Computed values

r2SCAN gives Ti3Pd2Cu2As4 (Pm) an E_hull of 63 meV atom⁻¹, a cohesive energy of the solid of 4.39 eV per atom, an electronic density of states at the Fermi level N(EF) of 0.47 per eV per atom, an unrenormalized Sommerfeld coefficient γ0 of 12.2 mJ/(mol K²) and a mass density of 7.32 g cm⁻³.

PBEsol+DMFT predicts that MgNb2O5 (Cmcm) has an electronic heat capacity coefficient of 5.496 mJ/(mol K²).

r2SCAN+rVV10 predicts that tin iridium telluride (SnIrTe4) (C2/m) has an E_hull of 32 meV atom⁻¹, a cohesive energy of the solid of 3.77 eV per atom, an electronic density of states at the Fermi level N(EF) of 0.42 per eV per atom, an unrenormalized Sommerfeld coefficient γ0 of 5.88 mJ/(mol K²), a mass density of 8.18 g cm⁻³ and an energy of formation including the spin-orbit interaction of -0.248 eV per atom.

r2SCAN+U predicts that BaAmVO4 (I4mm) has an E_hull of 55 meV atom⁻¹, an electronic density of states at the Fermi level N(EF) of 0.63 per eV per atom, an unrenormalized Sommerfeld coefficient γ0 of 10.50 mJ/(mol K²), a mass density of 8.46 g cm⁻³ and an energy of formation including the spin-orbit interaction of -2.936 eV per atom.

r2SCAN predicts that CaLa2Ir2 intermetallic (P4/mbm) has an E_hull of 55 meV atom⁻¹, a cohesive energy of the solid of 5.44 eV per atom, an electronic density of states at the Fermi level N(EF) of 0.36 per eV per atom, an unrenormalized Sommerfeld coefficient γ0 of 4.20 mJ/(mol K²), a mass density of 9.26 g cm⁻³ and an energy of formation including the spin-orbit interaction of -0.564 eV per atom.

r2SCAN gives Sc5Ga3 (P63/mcm) an E_hull of 19 meV atom⁻¹, a cohesive energy of the solid of 4.17 eV per atom, an electronic density of states at the Fermi level N(EF) of 1.06 per eV per atom, an unrenormalized Sommerfeld coefficient γ0 of 19.92 mJ/(mol K²) and a mass density of 4.29 g cm⁻³.

r2SCAN+rVV10 predicts that barium zinc bismuth arsenide (Ba2ZnBiAs) (P2_1/m) has a CV,m at 50 K of 71.5 J/(mol K), a CV,m at 100 K of 104.0 J/(mol K), a CV,m at 200 K of 118.5 J/(mol K), a CV,m at 298 K of 122.0 J/(mol K), a CV,m at 600 K of 124.0 J/(mol K) and a CV,m at 1000 K of 124.5 J/(mol K).

PBEsol+DMFT predicts that nickel indium antimonide (Ni9In2Sb) (P-3m1) has an electronic heat capacity coefficient of 49.70 mJ/(mol K²).

r2SCAN gives PaCuGe (P-6m2) an E_hull of 7 meV atom⁻¹, a cohesive energy of the solid of 5.12 eV per atom, an electronic density of states at the Fermi level N(EF) of 0.37 per eV per atom, an unrenormalized Sommerfeld coefficient γ0 of 2.64 mJ/(mol K²), a mass density of 10.73 g cm⁻³ and an energy of formation including the spin-orbit interaction of -0.437 eV per atom.

r2SCAN gives ZrPt8 (I4/mmm) an E_hull of 0.0 meV atom⁻¹, a cohesive energy of the solid of 6.23 eV per atom, an electronic density of states at the Fermi level N(EF) of 0.93 per eV per atom, an unrenormalized Sommerfeld coefficient γ0 of 19.62 mJ/(mol K²), a mass density of 19.39 g cm⁻³ and an energy of formation including the spin-orbit interaction of -0.520 eV per atom.

r2SCAN predicts that lanthanum rhodium germanide (La2RhGe) (Amm2) has an E_hull of 71 meV atom⁻¹, a cohesive energy of the solid of 5.15 eV per atom, an electronic density of states at the Fermi level N(EF) of 0.91 per eV per atom, an unrenormalized Sommerfeld coefficient γ0 of 8.56 mJ/(mol K²) and a mass density of 7.40 g cm⁻³.

r2SCAN gives Cr2RhIr intermetallic (I4/mmm) a cohesive energy of the solid of 5.08 eV per atom, an electronic density of states at the Fermi level N(EF) of 1.13 per eV per atom, an unrenormalized Sommerfeld coefficient γ0 of 10.64 mJ/(mol K²), a mass density of 12.18 g cm⁻³ and an energy of formation including the spin-orbit interaction of -0.197 eV per atom.

PBEsol+DMFT predicts that titanium tantalum germanide (Ti2TaGe) (P4/mmm) has an electronic heat capacity coefficient of 8.800 mJ/(mol K²).

PBEsol+DMFT predicts that HfMoSe2Te2 (P-3m1) has an electronic heat capacity coefficient of 4.158 mJ/(mol K²).

r2SCAN gives Y3Mg3Cu2Zn intermetallic (P-62m) an E_hull of 14 meV atom⁻¹, a cohesive energy of the solid of 3.20 eV per atom, an electronic density of states at the Fermi level N(EF) of 0.69 per eV per atom, an unrenormalized Sommerfeld coefficient γ0 of 14.67 mJ/(mol K²) and a mass density of 4.51 g cm⁻³.

PBEsol gives potassium gold selenide (KAuSe) (Cmcm) a lowest Γ-point phonon frequency excluding acoustic modes (imaginary reported as negative) of 11.30 cm-1, a mean coefficient of linear thermal expansion at T = 300 K of 36.94 ×10⁻⁶ K⁻¹, a Gruneisen gamma at 300 K of 1.116, a heat capacity at 300 K under constant pressure of 75.42 J/(mol K) and an entropy (298.15 K) of 146.73 J/(mol K).

r2SCAN+rVV10 predicts that thorium aluminum selenide (Th2Al2Se) (R-3m) has an E_hull of 0.0 meV atom⁻¹, a cohesive energy of the solid of 5.57 eV per atom, an electronic density of states at the Fermi level N(EF) of 0.40 per eV per atom, an unrenormalized Sommerfeld coefficient γ0 of 4.70 mJ/(mol K²), a mass density of 8.00 g cm⁻³ and an energy of formation including the spin-orbit interaction of -0.994 eV per atom.

r2SCAN+U predicts that AlCrSbO6 (P42nm) has a S_vib at 50 K of 2.7 J/(mol K), a S_vib at 100 K of 18.9 J/(mol K), a S_vib at 200 K of 70.2 J/(mol K), a S_vib at 298 K of 123.3 J/(mol K), a S_vib at 600 K of 250.2 J/(mol K) and a S_vib at 1000 K of 358.2 J/(mol K).

r2SCAN gives Ni2Ga with 2 of 8 Ga atoms replaced by Bi (remark: it fails the test of stability) a volume change relative to the constituent elements of -16.8 %, a formation enthalpy of -0.139 eV/atom and an E_hull (compound itself excluded from the hull) of 0.13 eV/atom.

r2SCAN predicts that zirconium nickel germanide (ZrNiGe2) (P4/nmm) has an E_hull of 49 meV atom⁻¹, a cohesive energy of the solid of 5.12 eV per atom, an electronic density of states at the Fermi level N(EF) of 0.54 per eV per atom, an unrenormalized Sommerfeld coefficient γ0 of 5.08 mJ/(mol K²) and a mass density of 7.58 g cm⁻³.

r2SCAN+rVV10 predicts that MoNb2Se2Te4 (R3m) has an E_hull of 85 meV atom⁻¹, a cohesive energy of the solid of 4.43 eV per atom, an electronic density of states at the Fermi level N(EF) of 0.31 per eV per atom, an unrenormalized Sommerfeld coefficient γ0 of 6.57 mJ/(mol K²), a mass density of 6.99 g cm⁻³ and an energy of formation including the spin-orbit interaction of -0.539 eV per atom.

r2SCAN, harmonic gives yttrium scandium phosphide (Y3ScP4) (R-3m) an upper bound over lower bound of the lowest forbidden phonon frequency range (DFT-r2SCAN, 1 if there is none) of 1, a phonon zero-point energy computed with the r2SCAN functional of 39.5 meV atom⁻¹ and a lattice vibrational entropy (r2SCAN, T = 298 K) of 216.8 J/(mol K).

PBEsol+DMFT gives TaCo4Ga3 (I4/mmm) an electronic heat capacity coefficient of 52.256 mJ/(mol K²).

r2SCAN gives CrCu3S2Te2 (Cmm2) an E_hull of 116 meV atom⁻¹, a cohesive energy of the solid of 3.52 eV per atom, an electronic density of states at the Fermi level N(EF) of 0.27 per eV per atom, an unrenormalized Sommerfeld coefficient γ0 of 5.12 mJ/(mol K²), a mass density of 5.19 g cm⁻³ and an energy of formation including the spin-orbit interaction of -0.319 eV per atom.